First-principles data

tetragonal LiPuOTe (P4/nmm, no. 129) / r2SCAN / valence band effective density of states Nv at 300 K 2.3e+20 per cm³ / separation of the two highest valence bands in the VBM spin channel 0.00 eV / absolute VBM↑–VBM↓ separation 1.23 eV
monoclinic Na2Cu(CO3)(SO4) (P2_1/m, no. 11) / r2SCAN / valence band effective density of states Nv at 300 K 4.8e+20 per cm³ / separation of the two highest valence bands in the VBM spin channel 0.00 eV / absolute VBM↑–VBM↓ separation 0.20 eV
orthorhombic Eu2PdH4 (Pnma, no. 62) / r2SCAN / valence band effective density of states Nv at 300 K 2.3e+20 per cm³ / separation of the two highest valence bands in the VBM spin channel 0.00 eV / absolute VBM↑–VBM↓ separation 1.23 eV
triclinic GdCu(SeO3)2Cl (P-1, no. 2) / r2SCAN / valence band effective density of states Nv at 300 K 1.3e+21 per cm³ / separation of the two highest valence bands in the VBM spin channel 0.00 eV / absolute VBM↑–VBM↓ separation 0.02 eV
monoclinic C6H16Cl2CuN8O2S2 (P2_1/c, no. 14) / r2SCAN+rVV10 / valence band effective density of states Nv at 300 K 3.8e+20 per cm³ / separation of the two highest valence bands in the VBM spin channel 0.00 eV / absolute VBM↑–VBM↓ separation 0.00 eV
trigonal CsRuIO6 (P312, no. 149) / r2SCAN / valence band effective density of states Nv at 300 K 1.4e+20 per cm³ / separation of the two highest valence bands in the VBM spin channel 2.21 eV / absolute VBM↑–VBM↓ separation 0.68 eV
triclinic FeV2S4 (P1, no. 1) / r2SCAN / valence band effective density of states Nv at 300 K 1.5e+20 per cm³ / separation of the two highest valence bands in the VBM spin channel 0.08 eV / absolute VBM↑–VBM↓ separation 0.04 eV
monoclinic ScCrF5 (P2_1/c, no. 14) / r2SCAN+U / valence band effective density of states Nv at 300 K 8.5e+20 per cm³ / separation of the two highest valence bands in the VBM spin channel 0.00 eV
CrV3Sb2(PO4)6 (P1) / r2SCAN+U / valence band effective density of states Nv at 300 K 4.1e+20 per cm³ / separation of the two highest valence bands in the VBM spin channel 0.02 eV / absolute VBM↑–VBM↓ separation 0.09 eV
Fr2PuCl6 (P-3m1) / r2SCAN+rVV10 / valence band effective density of states Nv at 300 K 9.3e+20 per cm³ / separation of the two highest valence bands in the VBM spin channel 0.03 eV / absolute VBM↑–VBM↓ separation 0.75 eV
K3Na3ScBr8 (R-3m) / r2SCAN+rVV10 / valence band effective density of states Nv at 300 K 8.5e+20 per cm³
hureaulite-type Co5(HPO4)2(PO4)2·4H2O / r2SCAN+U / valence band effective density of states Nv at 300 K 1.5e+21 per cm³ / separation of the two highest valence bands in the VBM spin channel 0.00 eV / absolute VBM↑–VBM↓ separation 0.05 eV
Gd2TiO5 (Pnma) / r2SCAN / valence band effective density of states Nv at 300 K 1.1e+20 per cm³ / separation of the two highest valence bands in the VBM spin channel 0.00 eV / absolute VBM↑–VBM↓ separation 0.11 eV
trigonal KNiIrCl6 (P312, no. 149) / r2SCAN+U+rVV10 / valence band effective density of states Nv at 300 K 5.8e+20 per cm³ / separation of the two highest valence bands in the VBM spin channel 0.01 eV / absolute VBM↑–VBM↓ separation 0.01 eV
rhombohedral MgWF6 (R-3, no. 148) / r2SCAN+U / valence band effective density of states Nv at 300 K 1.6e+21 per cm³ / separation of the two highest valence bands in the VBM spin channel 0.00 eV
monoclinic Cs2Hg2UTe4 (P2/m, no. 10) / r2SCAN+rVV10 / valence band effective density of states Nv at 300 K 1.1e+20 per cm³ / separation of the two highest valence bands in the VBM spin channel 0.21 eV / absolute VBM↑–VBM↓ separation 0.19 eV